[r2SCAN] F5 In1 Mg1 (#15): √⟨u_a²⟩ of Mg at 298 K = 0.080 angstrom, RMS atomic displacement (Mg, b axis, 298 K) = 0.080 angstrom, 298 K rms displacement ⟨u_c²⟩^(1/2) of magnesium atoms = 0.079 angstrom, √⟨u_a²⟩ of In at 298 K = 0.071 angstrom, RMS atomic displacement (In, b axis, 298 K) = 0.076 angstrom, 298 K rms displacement ⟨u_c²⟩^(1/2) of indium atoms = 0.081 angstrom
[r2SCAN] Ge6 Rh7 Sc4 (#229): CIE L* = 78, a* value = 1, CIELAB b* = 2, C* = 2
[r2SCAN] Rh5 Zn1, (101) thin film, ~10 Å slab cut parallel to {331} of the cubic parent structure, with Pt occupying the outermost Rh sites: N(E) within ~0.2 eV of EF = 1.192 states/eV per atom
[r2SCAN] Ga2 La1 Mg4 (#136) (remark: elastically unstable): elastic tensor component C11 = 50.8 GPa, elastic tensor component C12 = 60.6 GPa, elastic tensor component C13 = 37.3 GPa, elastic tensor component C33 = 93.6 GPa, elastic tensor component C44 = 40.0 GPa, elastic tensor component C66 = 30.5 GPa
[r²SCAN+U] Cr2 O6 U1 (#162): ΔHf = -2.7 eV/atom
[r2SCAN] Ni5 Pd5 Pt2 (#12): absolute local spin moment on Ni including SOC = 0.99 μB, absolute local spin moment on Pd including SOC = 0.30 μB, absolute local spin moment on Pt including SOC = 0.41 μB, total spin moment M_spin with spin–orbit coupling (SOC) = 6.81 μB per formula unit
[HSE06] C7 Ge5 Ti2 (#160), in the Ti2Si5C7 lattice: theoretical bandgap energy = 1.5 eV
[HSE06] Ba1 Fe2 Ir1 O8 (#12): theoretical direct gap Eg^dir = 0.84 eV